DFT results

compound  symmetry  system  method  result
L21 Ni2MnIn  -  (110) slab, film thickness 8.4 Å  GGA-PBEsol  electronic DOS in a window of about ±0.2 eV centered on the Fermi energy 0.684 states/eV per atom; DOS spin polarization near EF -18.63 %; largest local spin magnetic moment μ_spin 3.725 Bohr magnetons
LuPt2Al2  P4/nmm  +2% uniaxial strain along [110], other dimensions held  SG4  electronic DOS in a window of about ±0.2 eV centered on the Fermi energy 0.467 states/eV per atom; ΔE vs. the undeformed cell 4.553 meV atom⁻¹; uniaxial stress (+ tensile, − compressive) 4.121 GPa
RuCoIr6  P4/mmm  -  vdW-DF3-opt2  electronic DOS in a window of about ±0.2 eV centered on the Fermi energy 1.136 states/eV per atom
Sc2MgZn  P4/mmm  on the lattice of Sc2AgZn  WC  electronic DOS in a window of about ±0.2 eV centered on the Fermi energy 1.088 states/eV per atom; average Fermi velocity 2.189 10⁵ m/s
HfTi2V2N5  I4/mmm  (110) slab, film thickness 4.2 Å  HSE06 hybrid DFT  electronic DOS in a window of about ±0.2 eV centered on the Fermi energy 0.256 states/eV per atom
NiSi2P3  Imm2  uniaxially strained by +1.5% along [001]  r2SCAN meta-GGA  electronic DOS in a window of about ±0.2 eV centered on the Fermi energy 0.203 states/eV per atom; ΔE vs. the undeformed cell 1.585 meV atom⁻¹; uniaxial stress (+ tensile, − compressive) 2.101 GPa
WAu3  Pmmm  fixed WPt3 cell  HSE06 hybrid DFT  electronic DOS in a window of about ±0.2 eV centered on the Fermi energy 0.462 states/eV per atom; average Fermi velocity 5.064 10⁵ m/s
WTa5Ti2  P-4m2  -  DFT-LDA  electronic DOS in a window of about ±0.2 eV centered on the Fermi energy 1.039 states/eV per atom
BaCaZn  -  (100) slab, roughly 14 angstroms thick, using the ordered phase's crystallographic axes, outermost calcium atoms replaced by strontium  DFT-LDA  electronic DOS in a window of about ±0.2 eV centered on the Fermi energy 0.875 states/eV per atom
TaCr2B4  Immm  -  GGA-PBEsol  electronic DOS in a window of about ±0.2 eV centered on the Fermi energy 0.681 states/eV per atom
PtCo3Pd  Imm2  -  HISS  electronic DOS in a window of about ±0.2 eV centered on the Fermi energy 0.299 states/eV per atom; DOS spin polarization near EF -32.45 %; largest local spin magnetic moment μ_spin 2.400 Bohr magnetons
Pt3In  P63/mmc  -  HISS  electronic DOS in a window of about ±0.2 eV centered on the Fermi energy 0.664 states/eV per atom